{"compound": "Na2PuGeSe4", "space_group": "P2/m, no. 10", "method": "r²SCAN+rVV10", "volume [Å³/atom]": 24.7}
{"compound": "CsCeS2Cl", "space_group": "P21/m, no. 11", "method": "r²SCAN+rVV10", "volume [Å³/atom]": 32.9}
{"compound": "La0.125Y0.875VO3", "space_group": "Pnma, no. 62", "system": "random substitutional alloy", "method": "r²SCAN+U", "volume [Å³/atom]": 11.4}
{"compound": "HfNb2C3", "space_group": "P-3m1, no. 164", "method": "MACE-MPA-0 (machine-learned potential)", "volume [Å³/atom]": 11.7}
{"compound": "MgZrTiO5", "space_group": "C2/m, no. 12", "method": "rigid-ion Morse (force field)", "volume [Å³/atom]": 12.8}
{"compound": "Sr2CoRhIn4", "space_group": "Amm2, no. 38", "method": "r²SCAN", "volume [Å³/atom]": 24.4}
{"compound": "ordered Ta2CSi0.5Ge0.5", "space_group": "P-6m2, no. 187", "method": "rSCAN", "volume [Å³/atom]": 13.9}
{"compound": "CuGaI3Cl", "space_group": "P1", "method": "r²SCAN+rVV10", "volume [Å³/atom]": 33.1}